Simulation summary

PET-OMAD-S (machine-learned potential) gives alpha-B (pressure: 2.5 GPa) an entropy S at T = 298.15 K of 5.151 J/(mol K). Experiment gives B (β-rhombohedral, R-3m) at ambient pressure a standard entropy of 5.9 J/(mol K) (single crystal, 298 K).

PET-OMAD-S (machine-learned potential) gives BaTe (#194) an entropy S at T = 298.15 K of 101.60 J/(mol K). When BaTe (Fm-3m) is measured, the standard entropy is 99.6 J/(mol K) (298 K).

PET-OMAD-S (machine-learned potential) predicts that PdAu (#187) has an entropy S at T = 298.15 K of 81.22 J/(mol K).

PBEsol predicts that CuSiSbS (#160) has an entropy S at T = 298.15 K of 124.60 J/(mol K).

PET-OMAD-S (machine-learned potential) gives RuB (P63/mmc) an entropy S at T = 298.15 K of 37.56 J/(mol K).

PBEsol gives Mg3BN3 (#123) (pressure: 10 GPa) an entropy S at T = 298.15 K of 96.46 J/(mol K).

PET-OMAD-S (machine-learned potential) predicts that LaCaPTe (#160) has an entropy S at T = 298.15 K of 149.56 J/(mol K).

PET-OMAD-S (machine-learned potential) gives BiSeO (#139) an entropy S at T = 298.15 K of 106.53 J/(mol K).

PBEsol gives CuSiAsS (#160) an entropy S at T = 298.15 K of 110.72 J/(mol K).

r²SCAN gives Ag2SrBaSb2 (#164) an entropy S at T = 298.15 K of 280.74 J/(mol K).